Calculated properties

Compound  Symmetry  Functional  Result
Zr3TaS8  R-3m  r2SCAN+rVV10  plasma frequency 2.46 eV; rms Fermi velocity 3.95 ×10⁵ m/s; resistivity times mean free path 33.7 ×10⁻¹⁶ Ω m²; lowest plasma frequency 1.53 eV; highest plasma frequency 2.81 eV; resistivity times mean free path along best axis 26.7 ×10⁻¹⁶ Ω m²
Ni7Pt  Fm-3m  r2SCAN meta-GGA  plasma frequency 6.18 eV; rms Fermi velocity 3.91 ×10⁵ m/s; resistivity times mean free path 6.28 ×10⁻¹⁶ Ω m²; spin polarisation of current 23 %
Ga3RhSr2  No. 194  r2SCAN meta-GGA  plasma frequency 3.80 eV; rms Fermi velocity 5.19 ×10⁵ m/s; resistivity times mean free path 18.3 ×10⁻¹⁶ Ω m²; lowest plasma frequency 3.10 eV; highest plasma frequency 4.10 eV; resistivity times mean free path along best axis 15.8 ×10⁻¹⁶ Ω m²
Pd2FeTe2  No. 72  r2SCAN meta-GGA  plasma frequency 2.86 eV; rms Fermi velocity 3.99 ×10⁵ m/s; resistivity times mean free path 27.6 ×10⁻¹⁶ Ω m²; lowest plasma frequency 1.12 eV; highest plasma frequency 4.07 eV; resistivity times mean free path along best axis 13.5 ×10⁻¹⁶ Ω m²
CuPtSr2N  No. 123  r2SCAN meta-GGA  plasma frequency 1.47 eV; rms Fermi velocity 2.79 ×10⁵ m/s; resistivity times mean free path 67.7 ×10⁻¹⁶ Ω m²; lowest plasma frequency 1.19 eV; highest plasma frequency 1.92 eV; resistivity times mean free path along best axis 40.6 ×10⁻¹⁶ Ω m²
La8P3Te4Se  R-3m  r2SCAN+rVV10  plasma frequency 2.75 eV; rms Fermi velocity 4.64 ×10⁵ m/s; resistivity times mean free path 32.5 ×10⁻¹⁶ Ω m²; lowest plasma frequency 2.11 eV; highest plasma frequency 3.03 eV; resistivity times mean free path along best axis 27.7 ×10⁻¹⁶ Ω m²
Ru4Zr5Sc  No. 123  r2SCAN meta-GGA  plasma frequency 2.92 eV; rms Fermi velocity 3.75 ×10⁵ m/s; resistivity times mean free path 24.1 ×10⁻¹⁶ Ω m²; lowest plasma frequency 2.39 eV; highest plasma frequency 3.16 eV; resistivity times mean free path along best axis 21.1 ×10⁻¹⁶ Ω m²
GaZn2Ti9  No. 123  r2SCAN meta-GGA  plasma frequency 2.47 eV; rms Fermi velocity 2.13 ×10⁵ m/s; resistivity times mean free path 18.6 ×10⁻¹⁶ Ω m²; lowest plasma frequency 2.36 eV; highest plasma frequency 2.68 eV; resistivity times mean free path along best axis 17.4 ×10⁻¹⁶ Ω m²
Ti5Sn3Se  P63/mcm  r2SCAN meta-GGA  plasma frequency 2.16 eV; rms Fermi velocity 2.38 ×10⁵ m/s; resistivity times mean free path 27.2 ×10⁻¹⁶ Ω m²; lowest plasma frequency 1.91 eV; highest plasma frequency 2.60 eV; resistivity times mean free path along best axis 19.4 ×10⁻¹⁶ Ω m²
BiScCa  No. 139  r2SCAN+rVV10  plasma frequency 2.30 eV; rms Fermi velocity 3.57 ×10⁵ m/s; resistivity times mean free path 35.7 ×10⁻¹⁶ Ω m²; lowest plasma frequency 1.09 eV; highest plasma frequency 2.72 eV; resistivity times mean free path along best axis 26.5 ×10⁻¹⁶ Ω m²
Pt3Gd  No. 221  r2SCAN meta-GGA  plasma frequency 4.80 eV; rms Fermi velocity 4.73 ×10⁵ m/s; resistivity times mean free path 11.6 ×10⁻¹⁶ Ω m²
Mo2C (dimolybdenum carbide)  No. 166  r2SCAN meta-GGA  plasma frequency 6.08 eV; rms Fermi velocity 5.97 ×10⁵ m/s; resistivity times mean free path 8.26 ×10⁻¹⁶ Ω m²; lowest plasma frequency 5.24 eV; highest plasma frequency 6.46 eV; resistivity times mean free path along best axis 7.34 ×10⁻¹⁶ Ω m²
In5Ir2Sr  No. 71  r2SCAN meta-GGA  plasma frequency 4.14 eV; rms Fermi velocity 5.76 ×10⁵ m/s; resistivity times mean free path 17.3 ×10⁻¹⁶ Ω m²; lowest plasma frequency 3.77 eV; highest plasma frequency 4.74 eV; resistivity times mean free path along best axis 13.7 ×10⁻¹⁶ Ω m²
GaRhY2  No. 11  r2SCAN meta-GGA  plasma frequency 3.20 eV; rms Fermi velocity 3.19 ×10⁵ m/s; resistivity times mean free path 16.8 ×10⁻¹⁶ Ω m²; lowest plasma frequency 2.59 eV; highest plasma frequency 3.53 eV; resistivity times mean free path along best axis 14.3 ×10⁻¹⁶ Ω m²
GaAuLa2  No. 123  r2SCAN meta-GGA  plasma frequency 4.23 eV; rms Fermi velocity 4.99 ×10⁵ m/s; resistivity times mean free path 15.0 ×10⁻¹⁶ Ω m²; lowest plasma frequency 4.14 eV; highest plasma frequency 4.27 eV; resistivity times mean free path along best axis 14.7 ×10⁻¹⁶ Ω m²
Ni2RhPt6  C2/m  r2SCAN meta-GGA  plasma frequency 5.95 eV; rms Fermi velocity 5.34 ×10⁵ m/s; resistivity times mean free path 7.99 ×10⁻¹⁶ Ω m²; lowest plasma frequency 3.52 eV; highest plasma frequency 7.38 eV; resistivity times mean free path along best axis 5.23 ×10⁻¹⁶ Ω m²
Pd9MgSc2  No. 123  r2SCAN meta-GGA  plasma frequency 4.52 eV; rms Fermi velocity 4.01 ×10⁵ m/s; resistivity times mean free path 11.5 ×10⁻¹⁶ Ω m²; lowest plasma frequency 3.72 eV; highest plasma frequency 4.86 eV; resistivity times mean free path along best axis 10.4 ×10⁻¹⁶ Ω m²
La2Au3Zn4Al  P-4m2  r2SCAN meta-GGA  plasma frequency 4.76 eV; rms Fermi velocity 5.48 ×10⁵ m/s; resistivity times mean free path 12.4 ×10⁻¹⁶ Ω m²; lowest plasma frequency 3.31 eV; highest plasma frequency 5.34 eV; resistivity times mean free path along best axis 9.88 ×10⁻¹⁶ Ω m²
Au2VZr5  No. 115  r2SCAN meta-GGA  plasma frequency 2.13 eV; rms Fermi velocity 2.49 ×10⁵ m/s; resistivity times mean free path 29.9 ×10⁻¹⁶ Ω m²; lowest plasma frequency 1.74 eV; highest plasma frequency 2.31 eV; resistivity times mean free path along best axis 26.5 ×10⁻¹⁶ Ω m²
Cu2SrGeSi  No. 107  r2SCAN meta-GGA  plasma frequency 5.88 eV; rms Fermi velocity 8.79 ×10⁵ m/s; resistivity times mean free path 12.7 ×10⁻¹⁶ Ω m²; lowest plasma frequency 5.39 eV; highest plasma frequency 6.75 eV; resistivity times mean free path along best axis 10.3 ×10⁻¹⁶ Ω m²
Zn2PtY8  No. 12  r2SCAN meta-GGA  plasma frequency 2.02 eV; rms Fermi velocity 2.41 ×10⁵ m/s; resistivity times mean free path 31.4 ×10⁻¹⁶ Ω m²; lowest plasma frequency 1.90 eV; highest plasma frequency 2.19 eV; resistivity times mean free path along best axis 27.3 ×10⁻¹⁶ Ω m²
IrRh2V3  No. 65  r2SCAN meta-GGA  plasma frequency 3.99 eV; rms Fermi velocity 3.13 ×10⁵ m/s; resistivity times mean free path 11.0 ×10⁻¹⁶ Ω m²; lowest plasma frequency 3.79 eV; highest plasma frequency 4.24 eV; resistivity times mean free path along best axis 10.1 ×10⁻¹⁶ Ω m²
Ni20Ta3B6  No. 225  r2SCAN meta-GGA  plasma frequency 2.45 eV; rms Fermi velocity 1.83 ×10⁵ m/s; resistivity times mean free path 16.6 ×10⁻¹⁶ Ω m²
Ga2Ca5Ge  No. 140  r2SCAN meta-GGA  plasma frequency 1.95 eV; rms Fermi velocity 2.50 ×10⁵ m/s; resistivity times mean free path 35.6 ×10⁻¹⁶ Ω m²; lowest plasma frequency 1.85 eV; highest plasma frequency 2.00 eV; resistivity times mean free path along best axis 34.9 ×10⁻¹⁶ Ω m²
Hf3RhC  Cmcm  r2SCAN meta-GGA  plasma frequency 2.73 eV; rms Fermi velocity 2.20 ×10⁵ m/s; resistivity times mean free path 16.2 ×10⁻¹⁶ Ω m²; lowest plasma frequency 2.02 eV; highest plasma frequency 3.47 eV; resistivity times mean free path along best axis 11.0 ×10⁻¹⁶ Ω m²
HfSc2B6  No. 191  r2SCAN meta-GGA  plasma frequency 5.05 eV; rms Fermi velocity 6.38 ×10⁵ m/s; resistivity times mean free path 12.7 ×10⁻¹⁶ Ω m²; lowest plasma frequency 4.35 eV; highest plasma frequency 5.36 eV; resistivity times mean free path along best axis 11.1 ×10⁻¹⁶ Ω m²
Ga4CuIr3Sr2  No. 115  r2SCAN meta-GGA  plasma frequency 3.98 eV; rms Fermi velocity 5.10 ×10⁵ m/s; resistivity times mean free path 16.5 ×10⁻¹⁶ Ω m²; lowest plasma frequency 3.15 eV; highest plasma frequency 4.33 eV; resistivity times mean free path along best axis 13.7 ×10⁻¹⁶ Ω m²
Ni2SrAsP  No. 107  r2SCAN meta-GGA  plasma frequency 4.61 eV; rms Fermi velocity 4.84 ×10⁵ m/s; resistivity times mean free path 11.5 ×10⁻¹⁶ Ω m²; lowest plasma frequency 2.90 eV; highest plasma frequency 5.27 eV; resistivity times mean free path along best axis 8.92 ×10⁻¹⁶ Ω m²
Ho4NiB14  P4/mnc  r2SCAN meta-GGA  plasma frequency 2.32 eV; rms Fermi velocity 4.17 ×10⁵ m/s; resistivity times mean free path 40.7 ×10⁻¹⁶ Ω m²; lowest plasma frequency 2.12 eV; highest plasma frequency 2.68 eV; resistivity times mean free path along best axis 31.0 ×10⁻¹⁶ Ω m²
InPd4Sc  No. 12  r2SCAN meta-GGA  plasma frequency 4.62 eV; rms Fermi velocity 6.24 ×10⁵ m/s; resistivity times mean free path 15.0 ×10⁻¹⁶ Ω m²; lowest plasma frequency 4.32 eV; highest plasma frequency 5.10 eV; resistivity times mean free path along best axis 12.3 ×10⁻¹⁶ Ω m²
RhMnBiO6  No. 102  r2SCAN+U  plasma frequency 1.14 eV; rms Fermi velocity 1.04 ×10⁵ m/s; resistivity times mean free path 52.5 ×10⁻¹⁶ Ω m²; lowest plasma frequency 0.70 eV; highest plasma frequency 1.31 eV; resistivity times mean free path along best axis 41.9 ×10⁻¹⁶ Ω m²
Pt5PdNi4  No. 47  r2SCAN meta-GGA  plasma frequency 5.85 eV; rms Fermi velocity 4.47 ×10⁵ m/s; resistivity times mean free path 7.75 ×10⁻¹⁶ Ω m²; lowest plasma frequency 5.23 eV; highest plasma frequency 6.86 eV; resistivity times mean free path along best axis 5.82 ×10⁻¹⁶ Ω m²